Calculated properties

CuNb2O6 (P-1) was studied in r2SCAN, where its B/G ratio equals 2.08, its longitudinal sound velocity vL equals 5.92 km/s, its transverse wave speed cT equals 3.21 km/s, its average sound speed v_avg equals 3.58 km/s, its TD equals 460 K and its glass limit of κ_lat equals 1.3 W/(m·K).
Within r2SCAN, RhLaF7 (P21/c, monoclinic) is found to have a B/G ratio of 1.71, a longitudinal sound velocity vL of 3.97 km/s, a transverse wave speed cT of 2.28 km/s, an average sound speed v_avg of 2.53 km/s, a TD of 301 K and a glass limit of κ_lat of 0.76 W/(m·K).